Calculated properties

At the r2SCAN level, hexagonal LaScAl6 (P-6m2, no. 187) shows an average Bader charge of La of 1.01 e, an average Bader charge of Sc of 1.43 e and an average Bader charge of Al of -0.41 e.
At the r2SCAN level, cubic Sc12Cu6In (Im-3, no. 204) shows an average Bader charge of Sc of 1.25 e, an average Bader charge of Cu of -1.88 e and an average Bader charge of In of -2.77 e.
According to r2SCAN, tetragonal WNi12In3 (P4/mmm, no. 123) has an average Bader charge of W of 0.85 e, an average Bader charge of Ni of -0.20 e and an average Bader charge of In of 0.53 e.
At the r2SCAN+rVV10 level, monoclinic LiTl2ScBr6 (P21/c, no. 14) shows an average Bader charge of Li of 0.91 e, an average Bader charge of Tl of 0.72 e, an average Bader charge of Sc of 1.92 e and an average Bader charge of Br of -0.71 e.
At the r2SCAN+U level, rutile NiF2 shows an average Bader charge of Ni of 1.51 e and an average Bader charge of F of -0.75 e.
At the r2SCAN level, cubic Lu3Os4Si13 (Pm-3n, no. 223) shows an average Bader charge of Lu of 1.75 e, an average Bader charge of Os of -1.94 e and an average Bader charge of Si of 0.19 e.
According to r2SCAN+U, tetragonal Mg30ZnNiO32 (P4/mmm, no. 123) has an average Bader charge of Mg of 1.74 e, an average Bader charge of Zn of 1.30 e, an average Bader charge of Ni of 1.25 e and an average Bader charge of O of -1.71 e.
According to r2SCAN, orthorhombic Y6Ru5Cu (Immm, no. 71) has an average Bader charge of Y of 1.51 e, an average Bader charge of Ru of -1.60 e and an average Bader charge of Cu of -1.03 e.
According to r2SCAN+U, rhombohedral CaCu3V4O12 (R-3, no. 148) has an average Bader charge of Ca of 1.60 e, an average Bader charge of Cu of 1.18 e, an average Bader charge of V of 2.23 e and an average Bader charge of O of -1.17 e.
At the r2SCAN level, potassium sodalite (K4Al3Si3O12Cl) shows an average Bader charge of K of 0.87 e, an average Bader charge of Al of 2.59 e, an average Bader charge of Si of 3.34 e, an average Bader charge of O of -1.70 e and an average Bader charge of Cl of -0.86 e.
At the r2SCAN level, cubic NpAl2 (Fd-3m, no. 227) shows an average Bader charge of Np of 0.82 e and an average Bader charge of Al of -0.41 e.
At the r2SCAN level, orthorhombic HfZr6Nb (Amm2, no. 38) shows an average Bader charge of Hf of -0.09 e, an average Bader charge of Zr of 0.27 e and an average Bader charge of Nb of -1.53 e.
At the r2SCAN level, MgRh2B (Pmma) shows an average Bader charge of Mg of 1.61 e, an average Bader charge of Rh of -0.82 e and an average Bader charge of B of 0.03 e.
At the r2SCAN+U level, monoclinic CsRb2NpBr6 (P21/c, no. 14) shows an average Bader charge of Cs of 0.86 e, an average Bader charge of Rb of 0.87 e, an average Bader charge of Np of 2.00 e and an average Bader charge of Br of -0.77 e.
According to r2SCAN, trigonal Mg6Pt2Ag (P-3m1, no. 164) has an average Bader charge of Mg of 1.50 e, an average Bader charge of Pt of -3.83 e and an average Bader charge of Ag of -1.35 e.
At the r2SCAN level, Ca3Cu8Ga (R3m) shows an average Bader charge of Ca of 1.29 e, an average Bader charge of Cu of -0.45 e and an average Bader charge of Ga of -0.26 e.
At the r2SCAN level, La3Mg2Pd3In (Amm2) shows an average Bader charge of La of 1.35 e, an average Bader charge of Mg of 1.26 e, an average Bader charge of Pd of -2.04 e and an average Bader charge of In of -0.43 e.
According to r2SCAN+rVV10, tetragonal RbK2OBr (P4/mmm, no. 123) has an average Bader charge of Rb of 0.78 e, an average Bader charge of K of 0.80 e, an average Bader charge of O of -1.52 e and an average Bader charge of Br of -0.85 e.
According to r2SCAN+rVV10, monoclinic C14H10Cl3NO4 (C2, no. 5) has an average Bader charge of C of 0.29 e, an average Bader charge of H of 0.28 e, an average Bader charge of O of -1.26 e, an average Bader charge of N of -1.20 e and an average Bader charge of Cl of -0.21 e.
According to r2SCAN, TiSi2O6 (Pbca) has an average Bader charge of Ti of 2.36 e, an average Bader charge of Si of 3.35 e and an average Bader charge of O of -1.51 e.
At the r2SCAN level, LaPtZnGa2 (Imm2) shows an average Bader charge of La of 1.61 e, an average Bader charge of Pt of -1.45 e, an average Bader charge of Zn of 0.10 e and an average Bader charge of Ga of -0.13 e.
According to r2SCAN, tetragonal Sr2PdGa3Al4 (P-4m2, no. 115) has an average Bader charge of Sr of 1.35 e, an average Bader charge of Pd of -1.79 e, an average Bader charge of Ga of -1.67 e and an average Bader charge of Al of 1.03 e.
At the r2SCAN level, orthorhombic Co5Ni6Rh (Cmmm, no. 65) shows an average Bader charge of Co of 0.18 e, an average Bader charge of Ni of -0.09 e and an average Bader charge of Rh of -0.40 e.
According to r2SCAN+rVV10, orthorhombic FrBCl4 (Pmn21, no. 31) has an average Bader charge of Fr of 0.91 e, an average Bader charge of B of 2.04 e and an average Bader charge of Cl of -0.74 e.